Calculated properties

niobium selenide Nb3Se4 [No. 176], Se 3d core level, reference: 2H-NbSe2, in space group 194 | r2SCAN | electron binding energy with the Fermi level taken as zero 54.04 eV | XPS chemical shift 0.94 eV | core-level shift excluding final-state screening 0.75 eV | screening contribution to ΔE_B 0.19 eV
AlB2-type TiB2 [No. 191], B 1s core level | HSE06 | electron binding energy with the Fermi level taken as zero 187.79 eV